NiAs-type molybdenum mononitride (P6$_{3}$/mmc)
functional: r2SCAN+rVV10
volume of the unit cell (Z = 2): 39.61 Å³

MnFe$_{6}$Ga (P$\bar{6}$m2)
functional: PET-OMat-S (machine-learned potential)
volume of the unit cell (Z = 1): 91.77 Å³

V$_{3}$AsN (Cmcm)
functional: PBEsol
volume of the unit cell: 231.4 Å³
number of atoms in the cell: 20

KZn2BO3Br2 (R32)
functional: HSE06
volume of the unit cell (hexagonal axes): 618.5 Å³
number of atoms in the cell: 27

bcc rubidium
functional: r2SCANh
volume of the unit cell (2 atoms): 191.0 Å³
volume per atom: 95.51 Å³

MgIn2S4 (Fd-3m)
functional: r2SCAN+rVV10
volume of the unit cell (Z = 8): 1247 Å³

MnGa2S4 (I-4)
functional: r²SCAN
volume of the unit cell (14 atoms): 306.2 Å³

Fe6Al2PN (C2/m)
functional: PBEsol
volume of the unit cell (20 atoms): 222.9 Å³

Li$_{4}$Cu$_{2}$AsP (Pmn2$_{1}$)
functional: r²SCAN
volume of the unit cell (16 atoms): 275.0 Å³
volume per atom: 17.19 Å³

CoAg (P$\bar{3}$m1)
functional: EAM (force field)
volume of the unit cell: 57.06 Å³
number of atoms in the cell: 4
volume per atom: 14.27 Å³

Ni$_{8}$As$_{6}$BiSb (Fmm2)
functional: SevenNet-l3i5 (machine-learned potential)
volume of the unit cell (64 atoms): 996.7 Å³

Sc$_{2}$Te (I4/mmm)
functional: r2SCAN+SOC
volume of the unit cell (12 atoms): 271.7 Å³

antiperovskite Sc3InC (Pm-3m)
functional: PET-OMAD-S (machine-learned potential)
volume of the unit cell: 91.26 Å³
number of formula units Z: 1

Zn$_{2}$Al (P6$_{3}$/mmc)
functional: r²SCAN
volume of the unit cell (Z = 4): 178.8 Å³

SrPt4Sn2 (I4/mcm)
functional: PBE
volume of the unit cell: 585.2 Å³
number of formula units Z: 4
volume per atom: 20.90 Å³

PdAgN$_{2}$ (P6$_{3}$/mmc)
functional: PBEsol
volume of the unit cell: 98.47 Å³
number of formula units Z: 2